Compound, Space group, Functional, Result
ordered RaFe2As0.5P1.5, "Amm2, no. 38", PET-MAD-S 1.6 (machine-learned potential), Hill-averaged shear modulus GH 50.44 GPa; Hill-averaged Young's modulus 123.9 GPa; polycrystalline Poisson's ratio ν (Hill average) 0.229; longitudinal acoustic velocity (polycrystalline average) 4.472 km s⁻¹; polycrystalline shear wave velocity 2.652 km s⁻¹; θD^el 324.7 K
Y2NiAl4Si2, I4/mmm, PBEsol, Hill-averaged shear modulus GH 70.51 GPa; Hill-averaged Young's modulus 171.7 GPa; C11 193.2 GPa; C12 55.86 GPa; C13 47.47 GPa; C33 225.5 GPa
ordered In0.5Al0.5BAs2, "Pmm2, no. 25", PET-OMat-S (machine-learned potential), Hill-averaged shear modulus GH 48.11 GPa; Hill-averaged Young's modulus 120.8 GPa; polycrystalline Poisson's ratio ν (Hill average) 0.256; Vickers hardness HV from an empirical formula 7.265 GPa; longitudinal acoustic velocity (polycrystalline average) 5.481 km s⁻¹; polycrystalline shear wave velocity 3.139 km s⁻¹
Ba1 S6 Ta2, "C2/m, no. 12", PET-OMat-S (machine-learned potential), Hill-averaged shear modulus GH 15.94 GPa; Hill-averaged Young's modulus 42.59 GPa; polycrystalline Poisson's ratio ν (Hill average) 0.336; longitudinal acoustic velocity (polycrystalline average) 3.735 km s⁻¹; polycrystalline shear wave velocity 1.857 km s⁻¹; θD^el 205.3 K